Simulation summary

When monoclinic MnPuO6H2 (Cm) is calculated with DFT (r2SCAN), the NV (300 K) is 9.8e+19 per cm³, the splitting between the top valence band and the next same-spin band is 0.27 eV and the energy spacing ΔE between the α- and β-spin valence-band tops is 0.53 eV.
When monoclinic C6H8Mn3O10P2 (P21/c) is calculated with r²SCAN+rVV10, the NV (300 K) is 3.6e+20 per cm³, the splitting between the top valence band and the next same-spin band is 0.00 eV and the energy spacing ΔE between the α- and β-spin valence-band tops is 0.75 eV.
We ran DFT (r2SCAN) on La2Pu2O7 (Fd-3m) and found that its NV (300 K) is 2.9e+20 per cm³, its splitting between the top valence band and the next same-spin band is 0.00 eV and its energy spacing ΔE between the α- and β-spin valence-band tops is 2.08 eV.
We ran DFT (r2SCAN) on monoclinic MnAg4Y3S8 (C2/m) and found that its NV (300 K) is 1.5e+19 per cm³, its splitting between the top valence band and the next same-spin band is 0.01 eV and its energy spacing ΔE between the α- and β-spin valence-band tops is 0.07 eV.